DFT results

When Li₂UBr₆ (space group P-31c) is calculated with r2SCAN+D3(BJ) (remark: not the ground state), the volume of the conventional unit cell (18 atoms) is 514.3 Å³ and the volume per atom is 28.57 Å³.
We ran r2SCAN+rVV10 on Bi₄As₂Se₃ (space group P-3m1) and found that its volume of the conventional unit cell (9 atoms) is 251.9 Å³.
We ran r2SCAN+rVV10 on NaInTe2 (space group I4/mcm) and found that its volume of the conventional unit cell is 493.4 Å³ and its number of atoms in the cell is 16.
We ran r2SCAN on Ta₆Mo₅Si (space group Immm) and found that its volume of the conventional unit cell (Z = 2) is 395.8 Å³.
We ran r2SCAN+rVV10 on Mg2CdTe3 (space group Cc) and found that its volume of the conventional unit cell is 811.0 Å³ and its number of atoms in the cell is 24.
We ran r2SCAN on Sr2Cu2In (space group C2/c) and found that its volume of the conventional unit cell is 508.6 Å³ and its number of atoms in the cell is 20.
When CaSi₅P₅F₂ (space group R3m) is calculated with r2SCAN+rVV10, the volume of the conventional unit cell (hexagonal axes) is 1480 Å³ and the number of formula units Z is 6.
When Ca₄MgTe₃S₂ (space group Imm2) is calculated with MS-PBEl, the volume of the conventional unit cell (Z = 2) is 571.8 Å³.
We ran r2SCAN on BaPtO₃ (barium platinate) (space group C2/m) and found that its volume of the conventional unit cell is 308.0 Å³, its number of atoms in the cell is 20 and its volume per atom is 15.40 Å³.
When Ba₁₂MgAg₅ (space group Immm) is calculated with r2SCAN, the volume of the conventional unit cell (Z = 2) is 1631 Å³ and the volume per atom is 45.31 Å³.
When BeInAlSe₄ (space group I-4) is calculated with mBEEF, the volume of the conventional unit cell (Z = 2) is 344.7 Å³.
When GdCo₂B₂C (space group I4/mmm) is calculated with r2SCAN, the volume of the conventional unit cell is 130.6 Å³ and the number of formula units Z is 2.